Calculated properties

compound & symmetry & system & theory & remark & result \\
\hline
monoclinic LaY$_3$Pd$_4$ & Pm, no. 6 & - & DFT (r2SCAN) & - & absorptive part of the interband relative permittivity at 3 eV 9.9; absorptive part of the interband relative permittivity at 5 eV 7.1 \\
monoclinic Sc$_8$Co$_2$Ru & C2/m, no. 12 & - & DFT (r2SCAN) & - & resistivity–mean free path product along the worst axis 44.0 ×10⁻¹⁶ Ω m² \\
A15 Cr$_3$Rh & Pm$\bar{3}$n, no. 223 & +1% (001) biaxial strain & DFT-PBEsol & - & mean density of states in a window of roughly ±0.2 eV centred on E$_F$ 1.612 states/eV per atom; energy difference ΔE with respect to the unstrained lattice 3.906 meV/atom; mean in-plane stress (negative in compression) 4.998 GPa \\
orthorhombic Al$_4$GeSiAs$_4$ & Pmn2$_1$, no. 31 & - & DFT (r2SCAN) & - & lattice thermal conductivity along the a axis at 300 K from the Boltzmann transport equation with r2SCAN 76.81 W/(m K); r2SCAN lattice thermal conductivity κ$_L$ in the b direction at 300 K from the phonon Boltzmann equation 54.01 W/(m K); phonon thermal conductivity along the c axis at 300 K from r2SCAN Boltzmann transport calculations 66.51 W/(m K); phonon MFP at 50% of cumulative κ$_L$ at 300 K from the Boltzmann transport equation with r2SCAN 382.6 nm; average lattice thermal conductivity κ$_L$ at 300 K without isotope scattering (Boltzmann transport equation, r2SCAN) 69.37 W/(m K); fractional four-phonon contribution to the inverse lifetime of heat-carrying phonons at 300 K from Boltzmann transport theory at the r2SCAN level 14.7 % \\
HfZr3Ag2 & P4mm & - & DFT (r2SCAN) & - & 5d-projected electron count per Hf site in the occupied bands 3.0; band center ε_5d − E$_F$ of occupied Hf states -1.78 eV; 4d-projected electron count per Zr site in the occupied bands 3.1; band center ε_4d − E$_F$ of occupied Zr states -1.62 eV; 4d-projected electron count per Ag site in the occupied bands 9.7; band center ε_4d − E$_F$ of occupied Ag states -5.48 eV \\
CdPdNiIn & F-43m & - & SevenNet-l3i5 (machine-learned potential) & - & polycrystalline shear modulus in the Voigt-Reuss-Hill approximation 11.99 GPa; Hill-averaged Young's modulus 34.84 GPa; second-order elastic constant C$_{11}$ 122.7 GPa; second-order elastic constant C$_{12}$ 122.3 GPa; second-order elastic constant C$_{44}$ 39.04 GPa; ν$_{VRH}$ 0.453 \\
tetragonal Y$_3$Rh$_2$Ir & P4/mmm, no. 123 & - & DFT (r2SCAN) & - & Ir magnetic moment 0.23 Bohr magnetons \\
Na2GeN2 & I4/mmm & - & DFT (r2SCAN) & doubtful & ⟨ε$_∞$⟩ 3.832; zero-frequency electronic refractive index (directional average) 1.957 \\
Fe5Co & P2/m & - & DFT (r2SCAN) & - & Co magnetic moment 1.99 Bohr magnetons \\
cobalt-tantalum-phosphorus glass (70 at.% Co, 10 at.% Ta and 20 at.% P) & - & - & DFT (r2SCAN) & a learned potential made the glass & mass density (ρ) 9.473 g cm⁻³; average coordination number 11.935; mean bond distance 2.524 angstrom; formation energy per atom (E$_{form}$) -0.166 eV per atom \\
orthorhombic SrCaMn$_4$P$_4$ & Cmmm, no. 65 & - & TASK & - & net magnetic moment μ 1.22 μB/atom \\
Hf2Co2Sn & Cmmm & - & DFT (r2SCAN) & - & electric field gradient (EFG) V$_{zz}$ at hafnium nuclei -15.7 ×10²¹ V/m²; (V$_{xx}$ − V$_{yy}$)/V$_{zz}$ at the Hf site 0.92; absolute value of the nuclear quadrupole coupling constant of hafnium 1279 MHz; highest Hf NQR frequency 249 MHz; electric field gradient (EFG) V$_{zz}$ at cobalt nuclei 7.70 ×10²¹ V/m²; (V$_{xx}$ − V$_{yy}$)/V$_{zz}$ at the Co site 0.29 \\